First-principles data

## cubic FeCo₂Si (Fm3̄m), transition: Curie
r²SCAN linear response results
mean-field Curie temperature by linear response: 2183 K
Curie-Weiss temperature by linear response: 1666 K
magnon bandwidth by linear response: 979 meV
spin-wave stiffness by linear response: 432 meV Å²
measured: Curie-Weiss temperature 1150 K (Heusler), spin-wave stiffness 715 meV Å²

## Sr2Sb2O7 (Imma), at 300 K
DFT (r2SCAN) results
lattice thermal conductivity: 4.2 W/(m K)
isotopically pure lattice thermal conductivity: 4.2 W/(m K)
lattice thermal conductivity in 100 nm grains: 2.9 W/(m K)
lattice thermal diffusivity: 1.8 mm²/s
isochoric heat capacity: 2.35 MJ/(m³ K)
heat capacity weighted anharmonic linewidth percent of frequency: 2.2

## monoclinic Mg₂Sr₃P₄ (C2/m), biaxial ε∥ = -1%, (100) plane
DFT (r2SCAN) results
energy relative to the unstrained cell: 2.047 meV/atom
mean in-plane stress, positive in tension: -1.292 GPa

## K4MgF6 (R-3c)
DFT (r2SCAN) results
electron effective mass: 0.60 m_e